DFT results

1. Ag2Pd2SnSb (P4mm): DFT-r2SCAN unit cell volume (Z = 1) 113.2 Å³
2. intermetallic ScLuZr$_6$ (P$\bar{6}$m2): DFT-PBEsol unit cell volume (Z = 1) 183.7 Å³